First-principles data

| formula | symmetry | theory | result |
|---|---|---|---|
| C$_{2}$MoTa$_{2}$V | P3m1 | PBEsol | conventional cell volume (6 atoms) 75.28 Å³ |
| AsLaTe | Pnma | r2SCAN | conventional cell volume 347.0 Å³; number of atoms in the cell 12 |
| CsFrNaSb | P-3m1 | r2SCAN | conventional cell volume 379.9 Å³; number of atoms in the cell 8 |
| ScAlN2 | R-3m | PBEsol | conventional cell volume (hexagonal axes) 117.1 Å³; number of formula units Z 3 |
| C$_{2}$N$_{4}$NaTi | R-3m | r2SCAN | conventional cell volume (hexagonal axes) 278.9 Å³; number of atoms in the cell 24 |
| CoSeBr | C2/m | r2SCAN+rVV10 | conventional cell volume 248.0 Å³; number of atoms in the cell 12 |
| LuNaTe$_{2}$ | R-3m | r2SCAN+rVV10 | conventional cell volume (hexagonal axes) 360.5 Å³; number of formula units Z 3 |
| ClMnO$_{4}$S | C2/c | r2SCAN+U | conventional cell volume (Z = 4) 397.3 Å³ |